With HSE06, we obtain for monoclinic Ba₃Nb₄O₁₃ (C2/c) a calculated band gap of 5.7 eV. Calculations on SrCaMg2 (Fm-3m) with r2SCAN yield a calculated band gap of 0.0 eV. Calculations on tetragonal AgCuHgSiS₄ (I4̄) with HSE06 yield a calculated band gap of 2.0 eV. Calculations on monoclinic ordered In₀.₅Al₀.₅Se (C2/c) with r2SCAN (remark: doubtful: the gap is so narrow that the bands may be crossed or inverted) yield a calculated band gap of 0.1 eV.